Simulation summary

With r²SCAN+rVV10, we obtain for PdAlTe4 (C2/m) an electronic density of states N(E_F) with SO coupling of 0.40 per eV per atom.

With DFT-r2SCAN, we obtain for ScPt3Zn2 (P-3m1) an electronic density of states N(E_F) with SO coupling of 0.48 per eV per atom and an E_coh (SOC) of 4.54 eV/atom.

Calculations on Ba2Au3Sn (Imm2) with DFT-r2SCAN yield an electronic density of states N(E_F) with SO coupling of 0.47 per eV per atom.

Calculations on V6WCr5 (Cmmm) with DFT-r2SCAN yield an electronic density of states N(E_F) with SO coupling of 1.04 per eV per atom and an E_coh (SOC) of 4.36 eV/atom.

With DFT-r2SCAN, we obtain for Sc3Pt2 (R-3) an electronic density of states N(E_F) with SO coupling of 0.90 per eV per atom and an E_coh (SOC) of 5.58 eV/atom.

With DFT-r2SCAN, we obtain for Mg2Pt2Al (Immm) an electronic density of states N(E_F) with SO coupling of 0.30 per eV per atom and an E_coh (SOC) of 4.35 eV/atom.

With DFT-r2SCAN, we obtain for CaPd4Bi2 (P4_2/mnm) an electronic density of states N(E_F) with SO coupling of 0.41 per eV per atom.

With r²SCAN+rVV10, we obtain for TiTe5 (Cmcm) an electronic density of states N(E_F) with SO coupling of 0.10 per eV per atom.